DFT results

| Compound | Space group | Case | Theory | Remark | Effective mass of electrons [m_0] |
|---|---|---|---|---|---|
| monoclinic Ba3O2(PO4) | Cm | - | r2SCAN | - | 11.00 |
| M'-dysprosium tantalate | - | - | r2SCAN | - | 1.90 |
| monoclinic Na2LaBiSe4 | P2/m | - | r2SCAN+rVV10 | - | 0.34 |
| FrRb2Sb | Fm-3m | - | r2SCAN+rVV10 | - | 0.15 |
| orthorhombic Ba3Ca3Cr2N8 | P212121 | - | r2SCAN | - | 1.80 |
| CdZn3Se4 | Amm2 | - | r2SCAN+rVV10 | - | 0.13 |
| Cs2InF5 | P4/mmm | - | HSE06 | - | 0.57 |
| CaNiBr6 | R-3 | - | SCAN+rVV10 | doubtful | 2.21 |
| monoclinic KNa3WO5 | C2/m | - | r2SCAN | - | 5.50 |
| orthorhombic LaMg2NbN4 | Pmn21 | - | r2SCAN | - | 0.72 |
| monoclinic Ag3TaO4 | C2/c | - | r2SCAN | - | 1.40 |
| triclinic C14H7N4O12Rb | P-1 | - | r2SCAN+rVV10 | - | 12.00 |
| Tl2NaInF6 | I4/m | - | LDA | - | 0.55 |
| monoclinic Pb2InBr5 | P21/c | - | r2SCAN+rVV10 | - | 0.72 |
| triclinic C14H26N4O8S | P1 | - | r2SCAN+rVV10 | - | 9.40 |
| monoclinic Mn(C4H4N2)2(SeCN)2 | C2/m | - | r2SCAN+rVV10 | - | 4.00 |
| 15R-BaMnO3 | R-3m | - | r2SCAN+U | - | 5.60 |
| monoclinic RbPbSbO4 | P21/m | - | r2SCAN | - | 0.97 |
| MgCu2SiTe4 | I-42m | - | r2SCAN | - | 0.35 |
| hexagonal perovskite Ba5Nb4O15 | - | - | r2SCAN | - | 1.60 |
| orthorhombic Ag2CdSnTe2Se2 | Fmm2 | - | HSE06+SOC | - | 0.09 |
| monoclinic TlNdP4O12 | P21/c | - | r2SCAN | - | 2.20 |
| orthorhombic Cs3BiO4 | Imm2 | - | r2SCAN | - | 0.59 |
| triclinic C17H11NdO11 | P-1 | - | r2SCAN+rVV10 | - | 11.00 |
| Cd4MgSTe4 | R3m | - | HISS | - | 0.18 |
| Pm5SmN6 | C2/m | - | r2SCAN | - | 0.13 |
| tetragonal Pb2Mg2SSe3 | P4mm | pressure: 1.5 GPa | r2SCAN | doubtful | 0.31 |
| monoclinic Sr2Co2O5 | Cm | - | r2SCAN+U | - | 12.00 |
| CdZnS2 | P-4m2 | - | r2SCAN | - | 0.18 |
| rhombohedral Li4PbSb2 | R-3m | - | r2SCAN+rVV10 | - | 0.22 |
| trigonal In7GaSe4S4 | P3m1 | uniaxial strain ∥ [0001]: -1.5% | r2SCAN+D3(BJ) | - | 0.17 |
| trigonal Al2AsSb | P3m1 | - | TM | - | 0.13 |